{"formula": "orthorhombic HfGeSi₂O₈", "sg": "Immm, no. 71", "xc": "MS0", "ΔH_f [eV per atom]": -2.6}
{"formula": "trigonal La₃PTe₂", "sg": "P3̄m1, no. 164", "xc": "r2SCAN+rVV10", "second-order elastic constant C11 [GPa]": 110, "second-order elastic constant C12 [GPa]": 33.9, "second-order elastic constant C13 [GPa]": 52.6, "second-order elastic constant C33 [GPa]": 91.6, "second-order elastic constant C44 [GPa]": 54.4, "second-order elastic constant C14 [GPa]": 24.2}
{"formula": "trigonal SnTlCsCl₆", "sg": "P312, no. 149", "xc": "r2SCAN+rVV10 shifted to the HSE06 gap", "photon energy hν at the 1 per micron onset of direct absorption [eV]": 3.84, "calculated optical absorption onset relative to E_g [eV]": 0.14, "photon energy hν at the 10 per micron onset of direct absorption [eV]": 3.92, "direct optical absorption coefficient α at λ = 589 nm [per μm]": 0.00, "ideal solar cell efficiency for a 0.5 μm thick absorber with direct absorption only [%]": 0.2}
{"formula": "monoclinic PbBrI", "sg": "P2₁/m, no. 11", "xc": "r2SCAN+rVV10", "volume [Å³/atom]": 40}